CsCl-type CoSc, (110) surface plane, 10.9 Å film
functional: r2SCAN
specific surface energy: 1.8 J/m2

Mg3Zn7Te2O16 [C2221], Li on Zn's site
functional: r2SCAN, against HSE06's band edges
acceptor level above the VBM: 1.19 eV
depth of the deepest CTL from the closest band edge: 1.19 eV

CrNp2Rb2S6 [C2/m, No. 12]
functional: r2SCAN+rVV10
closest Cr–S contact distance: 2.49 Å
closest Np–S contact distance: 2.73 Å
closest Rb–S contact distance: 3.28 Å

Ge(001) contacted by TiCu
functional: r2SCAN with HSE06 band edges
remark: this method failed its lab check
ΦBn: 0.47 eV
ΦBp: 0.18 eV

AlBaF6 [R-3m, No. 166]
functional: r2SCAN
bulk modulus: 61 GPa

As8Ni3Zr4 [P-4m2, No. 115]
functional: r2SCAN
Re εr at 633 nm wavelength: -3.5
Im(ε) at 633 nm: 22

ScMgNb [P4/nmm], (001) surface
functional: r2SCAN
specific surface energy: 0.8 J/m2

C8H6BrNO3 [P-1, No. 2]
functional: r2SCAN+rVV10
number of 2p electrons per nitrogen atom in filled states: 1.9
centre of gravity of the occupied N 2p states with respect to the top of the valence band: -7.53 eV
number of 4p electrons per bromine atom in filled states: 5.0
centre of gravity of the occupied Br 4p states with respect to the top of the valence band: -1.11 eV

Co9MnSi2Tm5Zr [P3m1, No. 156], double counting: fixed, bands: pbesol, kelvin: 600
functional: PBEsol+DMFT at 600 K with a fixed double counting
remark: 4f levels left out
relative DMFT spectral weight of the magnetic ions at the poorer gap edge (taken as 0 for no gap or a gap set by a wide band): 0.00 %

K2SrP4O12 [I-4]
functional: r2SCAN
electron mass m* in the basal (ab) plane: 0.53 m_0
electron mass parallel to the c-axis: 0.57 m_0

CrB-type SiY
functional: PBEsol
near-Fermi-level density of states (DOS, window half-width ≈ 0.2 eV): 0.532 states/eV per atom
Fermi velocity averaged over the Fermi surface: 4.229 10⁵ m/s

Ag3Al [Imm2, No. 44]
functional: r2SCAN
principal component of the electric field gradient at the aluminum site: -0.47 ×10²¹ V/m²
η of the EFG at Al: 0.29
absolute value of the nuclear quadrupole coupling constant of aluminum: 1.67 MHz
highest-frequency Al NQR line: 0.492 MHz

HgMg3S4 [Cmmm, No. 65], +5.4% shear strain between [100] and [010]
functional: PBEsol
frequency of the lowest Γ-point optical mode (negative values denote imaginary frequencies): 14.06 cm^-1

In4Se5 [C2, No. 5], temperature: 600, bands: hse06, carriers: electrons, doping: 19
functional: strained cells' stresses (r2SCAN+rVV10)
P-wave modulus M as provided to AMSET: 50 GPa

Cs2O7U2 [C2/m, No. 12], hole carriers
functional: r2SCAN with spin–orbit coupling
remark: The undoped crystal's own electrons and holes change the coefficient by 10 μV/K or more up to 10¹⁸ per cm³ at 900 K, and the second set's often at heavier doping and lower temperature too. Those values hang on the gap, and on giving electrons and holes the same relaxation time. r2SCAN usually makes a gap too narrow. HSE06 gives these bands a gap of 2.96 eV
maximum power factor per unit relaxation time (PF/τ) at room temperature: 6.8 ×10¹⁰ W/(m K² s)
maximum power factor per unit relaxation time (PF/τ) at 600 K: 13 ×10¹⁰ W/(m K² s)
maximum power factor per unit relaxation time (PF/τ) at 900 K: 17 ×10¹⁰ W/(m K² s)

BaH6NaRh [F-43m, No. 216]
functional: r2SCAN
highest-frequency H NQR line: 0.055 MHz